- Rb2CeU2S6 (#12): r2SCAN+rVV10 Bader partial charge averaged over Rb sites 0.82 e, Bader partial charge averaged over Ce sites 1.87 e, Bader partial charge averaged over U sites 2.04 e, Bader partial charge averaged over S sites -1.27 e